Computed values

Boltzmann equation in r2SCAN gives monoclinic F₄O₂Rb₂W (P2₁/m, #11) a κ_L,max/κ_L,min at 300 K (r2SCAN, BTE) of 1.17, a κ_lat along the lowest-conductivity axis (T = 300 K, BTE, r²SCAN) of 0.63 W m⁻¹ K⁻¹ and an isotropic average of the lattice thermal conductivity at 300 K at the r2SCAN level of 0.67 W m⁻¹ K⁻¹.
r2SCAN meta-GGA predicts that rhombohedral Ag₂AuBa (R3m, #160) has a shear elastic modulus of 19.6 GPa, a Young's modulus of elasticity of 51.8 GPa, a Poisson ratio of 0.32, a ρ of 8.50 g/cc, a bulk modulus B of 47.0 GPa and an A^U of 1.1.
GGA-PBEsol predicts that rhombohedral Br₆CaSi (R3̄, #148) has a direction-averaged hole mass m_h (harmonic mean) of 1.528 m_e.
r2SCAN+D3(BJ) predicts that ZrSn2S4Se2 (Cm) (+1.6% uniaxial strain along [010]) has a mean atomic volume of 24 Å3/atom.